Q: What does r2SCAN give for rhombohedral B3Rh4 [R-3m, rhombohedral]?
A: The ΔE_hull is 0.0 meV per atom, the energy of cohesion is 6.16 eV per atom, the DOS(EF) is 0.43 per eV per atom, the band-structure Sommerfeld coefficient γ_band is 7.14 mJ/(mol K²) and the density is 9.65 g/cc.

Q: What does r²SCAN+rVV10 give for orthorhombic InNSr2 [Cmcm, orthorhombic]?
A: The ΔE_hull is 20 meV per atom, the energy of cohesion is 3.52 eV per atom, the DOS(EF) is 0.37 per eV per atom, the band-structure Sommerfeld coefficient γ_band is 3.44 mJ/(mol K²) and the density is 4.92 g/cc.

Q: What does r2SCAN give for orthorhombic NiRh3Zn2 [Cmmm, orthorhombic]?
A: The ΔE_hull is 29 meV per atom, the energy of cohesion is 4.25 eV per atom, the DOS(EF) is 0.49 per eV per atom, the band-structure Sommerfeld coefficient γ_band is 7.02 mJ/(mol K²) and the density is 10.56 g/cc.

Task: estimate the r²SCAN+rVV10 result for monoclinic GaHf2Te4 [C2/m, monoclinic].
Answer: ΔE_hull 131 meV per atom, energy of cohesion 4.50 eV per atom, DOS(EF) 0.35 per eV per atom, band-structure Sommerfeld coefficient γ_band 5.74 mJ/(mol K²), density 7.30 g/cc and spin-orbit-corrected formation energy per atom -0.715 eV per atom

Q: What does r2SCAN give for hexagonal Au4SrZn6 [P-6m2, hexagonal]?
A: The ΔE_hull is 18 meV per atom, the energy of cohesion is 2.59 eV per atom, the DOS(EF) is 0.40 per eV per atom, the band-structure Sommerfeld coefficient γ_band is 10.2 mJ/(mol K²), the density is 10.55 g/cc and the spin-orbit-corrected formation energy per atom is -0.391 eV per atom.

Q: What does r2SCAN give for Mg8AgAl2 [Immm]?
A: The ΔE_hull is 44 meV per atom, the energy of cohesion is 2.17 eV per atom, the DOS(EF) is 0.32 per eV per atom, the band-structure Sommerfeld coefficient γ_band is 8.2 mJ/(mol K²) and the density is 2.59 g/cc.

Task: estimate the r2SCAN result for cubic FeHfInIr [F-43m, cubic].
Answer: ΔE_hull 135 meV per atom, energy of cohesion 5.55 eV per atom, DOS(EF) 0.43 per eV per atom, band-structure Sommerfeld coefficient γ_band 4.08 mJ/(mol K²), density 13.58 g/cc and spin-orbit-corrected formation energy per atom -0.414 eV per atom

Task: estimate the r2SCAN result for hexagonal Au5Ta [P-62m, hexagonal].
Answer: ΔE_hull 24 meV per atom, energy of cohesion 4.21 eV per atom, DOS(EF) 0.32 per eV per atom, band-structure Sommerfeld coefficient γ_band 4.56 mJ/(mol K²), density 18.62 g/cc and spin-orbit-corrected formation energy per atom -0.052 eV per atom

Q: What does r2SCAN give for orthorhombic GeY2Zn5 [Cmcm, orthorhombic]?
A: The ΔE_hull is 0.0 meV per atom, the energy of cohesion is 2.97 eV per atom, the DOS(EF) is 0.34 per eV per atom, the band-structure Sommerfeld coefficient γ_band is 6.40 mJ/(mol K²) and the density is 6.55 g/cc.

Q: What does r²SCAN+rVV10 give for La2Pa2Se7 [Imm2]?
A: The ΔE_hull is 38 meV per atom, the energy of cohesion is 5.70 eV per atom, the DOS(EF) is 0.18 per eV per atom, the band-structure Sommerfeld coefficient γ_band is 4.6 mJ/(mol K²), the density is 7.53 g/cc and the spin-orbit-corrected formation energy per atom is -1.963 eV per atom.

Q: What does r2SCAN give for tetragonal Fe5IrPt2 [I4/mmm, tetragonal]?
A: The ΔE_hull is 54 meV per atom, the energy of cohesion is 5.42 eV per atom, the DOS(EF) is 0.76 per eV per atom, the band-structure Sommerfeld coefficient γ_band is 14.24 mJ/(mol K²), the density is 13.27 g/cc and the spin-orbit-corrected formation energy per atom is -0.193 eV per atom.

Task: estimate the r2SCAN result for CuAlSi [F-43m].
Answer: ΔE_hull 64 meV per atom, energy of cohesion 4.15 eV per atom, DOS(EF) 0.21 per eV per atom, band-structure Sommerfeld coefficient γ_band 1.50 mJ/(mol K²) and density 4.44 g/cc